Computed values

When In<sub>3</sub>GaN<sub>2</sub>As<sub>2</sub> (Cm, #8) is calculated with DFT (PBEsol), the unit cell volume is 314.6 Å³, the number of formula units Z is 2 and the volume per atom is 19.66 Å³. We ran DFT (PBEsol) on LiCaGa (P-6m2, #187) and found that its volume of the unit cell is 202.1 Å³ and its number of atoms in the cell is 9. When Nb5VCoCu (Pmm2) is calculated with r2SCAN meta-GGA, the volume of the unit cell (8 atoms) is 126.0 Å³. When Li<sub>2</sub>ScPd<sub>2</sub>As<sub>2</sub> (R-3m, #166) is calculated with r2SCAN meta-GGA, the volume of the unit cell (hexagonal axes, 21 atoms) is 337.9 Å³.